DFT results

r2SCAN meta-GGA gives La27CrIr17 in P1 a conventional cell volume (45 atoms) of 1214 Å³ and a volume per atom of 26.98 Å³.
r2SCAN meta-GGA gives Sc8TeSe7 in C2/m a volume of the unit cell of 677.1 Å³ and a number of formula units Z of 2.
PBEsol+U gives BaLaPd2Sb2 in P-3m1 a volume of the conventional unit cell of 161.2 Å³ and a number of atoms in the cell of 6.
PET-OMAD-S (machine-learned potential) gives tetragonal silver gallium sulfide a volume of the conventional unit cell (16 atoms) of 335.3 Å³ and a volume per atom of 20.96 Å³.
MACE-MPA-0+D3(BJ) (machine-learned potential) gives ScLuO3 (scandium lutetium oxide) in R32 a unit cell volume (hexagonal axes, 30 atoms) of 376.2 Å³.
DFT (PBEsol) gives Al4InP4Sb in R3m a volume of the conventional unit cell (hexagonal axes) of 689.0 Å³ and a number of formula units Z of 3.
r2SCAN meta-GGA predicts that Ta2CoAs (tantalum cobalt arsenide) in P21/m has a unit cell volume of 121.7 Å³ and a number of formula units Z of 2.
r2SCAN meta-GGA predicts that HfNbC (hafnium niobium carbide) in P3m1 has a unit cell volume of 45.27 Å³ and a number of formula units Z of 1.
r²SCAN+U gives PrUO4 (praseodymium uranium oxide) in R-3m a cell volume (hexagonal axes) of 249.1 Å³ and a number of atoms in the cell of 18.
r2SCAN meta-GGA predicts that Sr6Ru5O18 (strontium ruthenium oxide) in P21/c has a unit cell volume (Z = 2) of 723.8 Å³ and a volume per atom of 12.48 Å³.
r2SCAN meta-GGA predicts that PtB in P-3m1 has a cell volume of 46.44 Å³ and a number of atoms in the cell of 4.
MS2 predicts that Mn2InGa intermetallic in P4/mmm has a unit cell volume of 58.54 Å³, a number of atoms in the cell of 4 and a volume per atom of 14.63 Å³.
DFT (PBEsol) gives tristrontium aluminate (Sr3Al2O6) in I4/mmm a volume of the unit cell of 280.6 Å³, a number of formula units Z of 2 and a volume per atom of 12.75 Å³.
r²SCAN+rVV10 gives phosphorus monoxide (PO) in P-3m1 a conventional cell volume of 67.80 Å³ and a number of atoms in the cell of 4.
r2SCAN meta-GGA predicts that lithium oxide (Li2O) in Fm-3m has a cell volume V (12 atoms) of 96.36 Å³.
DFT (PBEsol) predicts that MoKPO5Cl in P4/nmm has a conventional cell volume of 304.2 Å³ and a number of atoms in the cell of 18.